Calculated properties

At the DFT (r2SCAN) level, the Mössbauer hyperfine parameters of 189Os in triclinic Ba2UOsO8 (space group No. 2) shows an osmium isomer shift δIS (rel. to Ir-189 source) of -0.97 mm/s.
According to DFT (r2SCAN), the 189Os Mössbauer spectrum of Mg2OsH6 (space group Fm-3m) has an osmium isomer shift δIS (rel. to Ir-189 source) of -0.03 mm/s and an eQV_zz(Os) of 0.00 mm/s.
According to DFT (r2SCAN), the Mössbauer hyperfine parameters of 189Os in triclinic Ba3OsO6 (space group No. 2) has an osmium isomer shift δIS (rel. to Ir-189 source) of -1.04 mm/s.
According to DFT (r2SCAN), the Mössbauer hyperfine parameters of 189Os in monoclinic Th2OsInPb (space group No. 11) has an osmium isomer shift δIS (rel. to Ir-189 source) of -2.41 mm/s.
At the DFT (r2SCAN) level, the Mössbauer hyperfine parameters of 189Os in trigonal Na3NiOs2O9 (space group No. 164) shows an osmium isomer shift δIS (rel. to Ir-189 source) of -1.25 mm/s.